Simulation summary

r2SCAN + spin-orbit coupling run on TeSe₂ (P3̄m1) (remark: The undoped crystal's own electrons and holes change the coefficient by 10 μV/K or more up to 10¹⁹ per cm³ at 300 K, up to 10²⁰ at 600 K and up to 10²⁰ at 900 K, and the second set's often at heavier doping and lower temperature too. Those values hang on the gap, and on giving electrons and holes the same relaxation time. r2SCAN usually makes a gap too narrow. HSE06 gives these bands a gap of 0.15 eV) finished: undoped electrical conductivity over relaxation time at 300 K = 0.40 ×10¹⁸ per Ω m s, undoped electrical conductivity over relaxation time at 600 K = 1.8 ×10¹⁸ per Ω m s, undoped electrical conductivity over relaxation time at 900 K = 4.4 ×10¹⁸ per Ω m s
HSE06 + spin-orbit coupling run on SrAu2GeSe4 (I222) finished: undoped electrical conductivity over relaxation time at 600 K = 7.4e-05 ×10¹⁸ per Ω m s, undoped electrical conductivity over relaxation time at 900 K = 0.0051 ×10¹⁸ per Ω m s